First-principles data

- InAl3As4 (space group R3m), temperature: 300: Boltzmann equation in r2SCAN+rVV10 isotropically averaged lattice contribution to the thermal conductivity at 300 K (vdW-corrected r2SCAN) 26.5 W/m-K, lowest directional κL at 300 K (r2SCAN, phonon BTE) 14.09 W/m-K, ratio of maximum to minimum directional lattice thermal conductivity at 300 K from the Boltzmann transport equation with the r2SCAN functional 2.32, average frequency-normalised phonon linewidth at 300 K (Boltzmann transport, r2SCAN) 0.44 %, off-diagonal fraction κOD/κL at 300 K (BTE, r2SCAN) 0.59 %